Calculated properties

cubic strontium lanthanum oxide SrLa2O4 in Fd-3m, electrons in the conduction band / r2SCAN with spin–orbit coupling / 900 K Seebeck coefficient when doped to 1e+18 carriers per cubic centimeter: -648 μV K⁻¹ / 900 K Seebeck coefficient when doped to 1e+19 carriers per cubic centimeter: -452 μV K⁻¹ / 900 K Seebeck coefficient when doped to 1e+20 carriers per cubic centimeter: -269 μV K⁻¹ / 900 K Seebeck coefficient when doped to 1e+21 carriers per cubic centimeter: -123 μV K⁻¹
orthorhombic tin sulfide SnS in Cmcm, p-type conduction / HSE06 with spin–orbit coupling / 900 K Seebeck coefficient when doped to 1e+18 carriers per cubic centimeter: 698 μV K⁻¹ / 900 K Seebeck coefficient when doped to 1e+19 carriers per cubic centimeter: 508 μV K⁻¹ / 900 K Seebeck coefficient when doped to 1e+20 carriers per cubic centimeter: 310 μV K⁻¹ / 900 K Seebeck coefficient when doped to 1e+21 carriers per cubic centimeter: 122 μV K⁻¹